Calculated properties

RbCuPtSe3 (space group P21/m) was studied in r2SCAN+rVV10, where its interband imaginary permittivity ε″ at 3 eV equals 6.9 and its interband imaginary permittivity ε″ at 5 eV equals 5.9.